We ran r2SCAN meta-GGA on Pt3Cu4 intermetallic (R-3, No. 148) and found that its density of electronic states at εF is 0.59 per eV per atom.
We ran r2SCAN meta-GGA on Pd2Al13 (P-1) and found that its density of electronic states at εF is 0.33 per eV per atom.
We ran r2SCAN meta-GGA on Hf2Ti3Zn3 intermetallic (Pmmm, No. 47) and found that its density of electronic states at εF is 0.61 per eV per atom.
When Y6Ni2Ir intermetallic (Immm, No. 71) is calculated with r2SCAN meta-GGA, the density of electronic states at εF is 0.75 per eV per atom.
When the iron cobalt arsenide FeCoAs6 (C2/m, No. 12) is calculated with r2SCAN meta-GGA, the density of electronic states at εF is 0.033 per eV per atom.
When Zr7Rh2Pt2 intermetallic (Imm2, No. 44) is calculated with r2SCAN meta-GGA, the density of electronic states at εF is 0.89 per eV per atom.
When TaZnAl4 intermetallic (Pmmm, No. 47) is calculated with r2SCAN meta-GGA, the density of electronic states at εF is 0.30 per eV per atom.
When Fe2Pt3Zn (P4/mmm) is calculated with r2SCAN meta-GGA, the density of electronic states at εF is 0.46 per eV per atom.